First-principles data

Within DFT (PBE), CuPt-ordered GaAlAs2 in R3m is found to have a unit cell volume (hexagonal axes) of 284.0 Å³, a number of formula units Z of 3 and a volume per atom of 23.67 Å³.